Computed values

Q: What does DFT-r2SCAN give for CaNiGeSi (Cmcm)?
A: The colour CIELAB (L*) is 69, the colour CIELAB (a*) is 3, the colour CIELAB (b*) is 0.00 and the colour CIELAB (C*) is 3.

Q: What does r2SCAN+rVV10 give for C18H15FO (Pc)?
A: The electrons per atom (filled shells, F 2p) is 5.3 and the band centre from the valence band top (filled shells, F 2p) is -4.80 eV.

Q: What does DFT-PBEsol give for F6 Hg1 In1 Rb1 (P312) (cell parameters taken from RbHgScF6)?
A: The lowest optical phonon at the zone centre (negative if imaginary) is 41.15 cm⁻¹, the mean electronic relative permittivity is 2.269, the long-wavelength refractive index (mean over directions) is 1.506 and the birefringence (extraordinary less ordinary index) is -0.107.

Q: What does HSE06 with spin–orbit coupling give for electrons in Ag2 F6 Ti1 (P42/mnm) (remark: The electrons are so heavy that they may hop rather than move in bands, which the calculation assumes)?
A: The Seebeck coefficient at 600 K (doping 1e+18 per cm³) is -789 μV/K, the Seebeck coefficient at 600 K (doping 1e+19 per cm³) is -591 μV/K, the Seebeck coefficient at 600 K (doping 1e+20 per cm³) is -393 μV/K and the Seebeck coefficient at 600 K (doping 1e+21 per cm³) is -200 μV/K.

Q: What does DFT-r2SCAN give for Ag1 Na2 S4 U1 (P2/m)?
A: The net magnetic moment is 0.00 μB/atom.

Q: What does HSE06 with spin–orbit coupling give for electrons in B1 La1 N2 (P-1)?
A: The Seebeck coefficient at 900 K (doping 1e+18 per cm³) is -708 μV/K, the Seebeck coefficient at 900 K (doping 1e+19 per cm³) is -510 μV/K, the Seebeck coefficient at 900 K (doping 1e+20 per cm³) is -313 μV/K and the Seebeck coefficient at 900 K (doping 1e+21 per cm³) is -121 μV/K.

Task: estimate the DFT-r2SCAN result for F6 Na1 Pb1 Pd1 (P42nm).
Answer: energy above hull 61 meV/atom, cohesive energy 3.63 eV/atom, density 5.24 g/cm³ and formation energy with spin-orbit coupling -2.121 eV/atom

Q: What does sX-LDA give for Ag1 Ga1 O1 S1 (P21/c)?
A: The calculated band gap is 1.48 eV.

Q: What does r2SCAN+rVV10 give for Mg1 Sn5 (P-6m2)?
A: The density of states within about 0.2 eV of the Fermi level is 0.477 states/eV per atom.

Q: What does DFT-r2SCAN give for zinc-blende ZnS (F-43m)?
A: The Frohlich mass (hole) is 0.76 m_e and the Frohlich mass (electron) is 0.20 m_e.

Q: What does HSE12s give for Cr_Ga in MAX-phase Ti2GaN (1 out of 8)?
A: The density of states within about 0.4 eV of the Fermi level is 0.317 states/eV per atom, the spin polarisation near the Fermi level is -2.58 %, the net spin moment of the cell is 3.163 μB and the largest spin moment on one atom is 3.976 μB.

Q: What does r2SCAN+rVV10 give for the (0001) surface of As2 Se4 Si1 (R-3m)?
A: The surface ionization energy is 4.90 eV.

Q: What does DFT-r2SCAN give for Cu4 La1 (I-4m2)?
A: The electrons per atom (filled shells, La 5d) is 2.5, the band centre from the Fermi level (filled shells, La 5d) is -2.54 eV, the electrons per atom (filled shells, La 4f) is 0.2, the band centre from the Fermi level (filled shells, La 4f) is -2.12 eV, the electrons per atom (filled shells, Cu 3d) is 9.7 and the band centre from the Fermi level (filled shells, Cu 3d) is -3.10 eV.

Q: What does DFT-r2SCAN give for Cr2 Si3 Ti3 (P63/mcm)?
A: The mean interband ε2 from 800 to 2500 nm is 33.

Q: What does DFT-r2SCAN give for ScPdAu4 (C2/m)?
A: The nearest neighbours (Au–Au) is 2.82 Å and the nearest neighbours (Sc–Pd) is 2.82 Å.

Q: What does BEEF-vdW give for luberoite (Pt5Se4)?
A: The formation energy is -0.27 eV/atom.
Experiment gives it a formation enthalpy of -241.67 kJ/mol.

Q: What does r2SCAN+rVV10 shifted to the HSE06 gap give for Ba2 Np1 Rb3 Se6 (C2/m)?
A: The calculated onset above band gap is 0.20 eV, the onset of direct absorption at 10 per μm is 1.87 eV, the direct absorption at 589 nm is 6.9 per μm and the efficiency of an ideal solar cell 0.5 μm thick by direct absorption is 27.9 %.

Q: What does mBEEF give for Ta6PdPt (Pm-3)?
A: The energy of mixing from Ta3Pt and Ta3Pd in the Pm-3n structure is -3.056 meV/atom.

Task: estimate the DFT-PBEsol result for α-YSF (P4/nmm).
Answer: elastic constant C33 186.0 GPa, elastic constant C44 59.09 GPa, Poisson's ratio (Hill average) 0.273, longitudinal speed of sound in a polycrystal 6.341 km/s, transverse speed of sound in a polycrystal 3.545 km/s and elastic Debye temperature 468.6 K

Task: estimate the r2SCAN+rVV10 result for Bi3 Li1 S5 (C2/m).
Answer: density 6.14 g/cm³, energy above competing phases -2 meV/atom and cohesive energy 3.36 eV/atom

Task: estimate the DFT-r2SCAN result for Au1 Ba5 Pt2 (Cmcm).
Answer: mean Bader basin volume (Ba) 42.7 Å³, mean Bader basin volume (Pt) 48.3 Å³ and mean Bader basin volume (Au) 53.0 Å³

Q: What does PET-OMat-S (machine-learned potential) give for CsCl-type RhAl (+1% axial strain in the [110] direction)?
A: The volume is 13.6 Å³/atom.

Q: What does r2SCAN with HSE06 band edges give for Dy on Ca's site in Ca2V2O7 (C2/m) (remark: further charges may be stable)?
A: The emission width at 300 K (hole capture at charge 0) is 0.68 eV.

Q: What does DFT-r2SCAN give for ScRu3Ga2 (P-3m1) (remark: metallic, and in good metals electrons carry most of the heat)?
A: The bulk over shear modulus is 2.28, the longitudinal sound speed is 5.77 km/s, the transverse sound speed is 3.04 km/s, the mean sound speed is 3.40 km/s, the Debye temperature is 416 K and the minimum lattice thermal conductivity is 1.1 W/(m K).

Q: What does r2SCAN+U give for O7 V3 Zn1 (Pnma)?
A: The bulk over shear modulus is 2.13, the longitudinal sound speed is 5.67 km/s, the transverse sound speed is 3.05 km/s, the mean sound speed is 3.40 km/s, the Debye temperature is 440 K and the minimum lattice thermal conductivity is 1.2 W/(m K).

Q: What does DFT-r2SCAN give for RbSbTe2 (R3m) (on the lattice of KSbTe2)?
A: The mean distance to the nearest neighbour is 3.204 Å and the mean distance from the Rb site to its 6 nearest neighbours is 3.583 Å.

Q: What does DFT-r2SCAN give for N1 Sc3 Sn1 (Cmmm)?
A: The mean interband ε2 from 800 to 2500 nm is 20.

Task: estimate the r2SCAN+rVV10 with HSE06 band edges result for R-3c LaAlO3(10-14) on Fd-3m La2Zr2O7(110).
Answer: valence offset (film less substrate) -0.0388 eV and conduction offset (film less substrate) -0.342 eV

Task: estimate the r2SCAN+rVV10 result for a-Al–Si–O–N (18.6 at.% Al, 18.6 at.% Si, 58.4 at.% O and 4.4 at.% N) (remark: a learned potential made the glass; this method failed its lab check; its conductivities tend to be low).
Answer: Allen-Feldman thermal conductivity (600 K) 1.36 W/(m K)

Q: What does DFT-r2SCAN give for As1 Mn1 Pd2 (Fm-3m) (remark: has imaginary modes)?
A: The most imaginary phonon frequency is -28 cm-1 and the highest phonon frequency is 194 cm-1.

Q: What does r2SCAN+rVV10 and r2SCAN give for Pb1 S1 (Pnma)?
A: The hole Frohlich coupling is 0.875, the hole polaron binding is 25 meV, the hole polaron mass is 0.42 m_e and the mean longitudinal polar phonon is 29 meV.

Task: estimate the r2SCAN+rVV10 result for Br1 Cr2 I1 S2 (Pmm2).
Answer: field gradient Vzz (I) -34.0 ×10²¹ V/m², field gradient's asymmetry (I) 0.06, quadrupole coupling size (I) 565 MHz, highest NQR line (I) 169 MHz, field gradient Vzz (Br) -21.6 ×10²¹ V/m² and field gradient's asymmetry (Br) 0.17